Calculations on Ca2PdNiZn [Imm2] with r2SCAN meta-GGA yield a volume of the conventional unit cell of 200.9 Å³ and a number of atoms in the cell of 10.